{"formula": "scandium indium gallium oxide Sc₂InGaO₆", "sg": "P3̄m1", "xc": "DFT-PBEsol", "volume of the conventional unit cell [Å³]": 121.8, "number of formula units Z": 1, "volume per atom [Å³]": 12.18}
{"formula": "NbTaCSi", "sg": "R3m", "xc": "SevenNet-l3i5 (machine-learned potential)", "volume of the conventional unit cell (hexagonal axes) [Å³]": 169.0, "number of atoms in the cell": 12}
{"formula": "Ti3Ga4", "sg": "Immm", "xc": "DFT-PBEsol", "volume of the conventional unit cell [Å³]": 216.3, "number of atoms in the cell": 14, "volume per atom [Å³]": 15.45}
{"formula": "lead cadmium selenide PbCdSe₂", "sg": "R3m", "xc": "DFT (LDA)", "volume of the conventional unit cell (hexagonal axes, 12 atoms) [Å³]": 341.6, "volume per atom [Å³]": 28.47}